Crystal  Symmetry  Functional  Result
orthorhombic Zn2TcO4  Imm2  r²SCAN  volume of the unit cell 306.6 Å³; number of atoms in the cell 28
tetragonal ZrTa2Fe3  P4/mmm  SevenNet-l3i5 (machine-learned potential)  volume of the unit cell (Z = 1) 89.51 Å³; volume per atom 14.92 Å³